{"compound": "AgNiTe", "space_group": "P4/nmm", "method": "DFT-r2SCAN", "Te-site Vzz [×10²¹ V/m²]": -12.9, "η of the EFG at Te": 0.00}
{"compound": "C10H18Cl2CoN6", "space_group": "P-1", "method": "r2SCAN+rVV10", "Co-site Vzz [×10²¹ V/m²]": -5.59, "η of the EFG at Co": 0.17, "magnitude of e²qQ/h at the Co site [MHz]": 56.7, "highest Co NQR frequency [MHz]": 12.1}
{"compound": "TlAcCl4", "space_group": "Pnma", "method": "r2SCAN+rVV10", "Tl-site Vzz [×10²¹ V/m²]": 3.35, "η of the EFG at Tl": 0.86, "Ac-site Vzz [×10²¹ V/m²]": -6.77, "η of the EFG at Ac": 0.31}
{"compound": "ZrZnIn", "space_group": "P63/mmc", "method": "DFT-r2SCAN", "Zr-site Vzz [×10²¹ V/m²]": -12.2, "η of the EFG at Zr": 0.00, "magnitude of e²qQ/h at the Zr site [MHz]": 52.1, "highest Zr NQR frequency [MHz]": 15.6, "Zn-site Vzz [×10²¹ V/m²]": 2.50, "η of the EFG at Zn": 0.00}
{"compound": "RbSn2MoF8", "space_group": "P-1", "method": "r2SCAN+U", "Rb-site Vzz [×10²¹ V/m²]": -7.44, "η of the EFG at Rb": 0.97, "magnitude of e²qQ/h at the Rb site [MHz]": 24.0, "highest Rb NQR frequency [MHz]": 13.8, "Sn-site Vzz [×10²¹ V/m²]": -17.9, "η of the EFG at Sn": 0.14}
{"compound": "Ag2V2O7", "space_group": "C2/m", "method": "DFT-r2SCAN", "Ag-site Vzz [×10²¹ V/m²]": -6.73, "η of the EFG at Ag": 0.40, "V-site Vzz [×10²¹ V/m²]": 4.13, "η of the EFG at V": 0.01, "magnitude of e²qQ/h at the V site [MHz]": 5.19, "highest V NQR frequency [MHz]": 1.11}
{"compound": "Ca2LaPd", "space_group": "Pnma", "method": "DFT-r2SCAN", "Ca-site Vzz [×10²¹ V/m²]": 1.28, "η of the EFG at Ca": 0.44, "magnitude of e²qQ/h at the Ca site [MHz]": 1.26, "highest Ca NQR frequency [MHz]": 0.266, "La-site Vzz [×10²¹ V/m²]": -3.48, "η of the EFG at La": 0.40}
{"compound": "RbZn4As3", "space_group": "P4/mmm", "method": "DFT-r2SCAN", "Rb-site Vzz [×10²¹ V/m²]": -1.19, "η of the EFG at Rb": 0.00, "magnitude of e²qQ/h at the Rb site [MHz]": 3.84, "highest Rb NQR frequency [MHz]": 1.92, "Zn-site Vzz [×10²¹ V/m²]": -4.95, "η of the EFG at Zn": 0.60}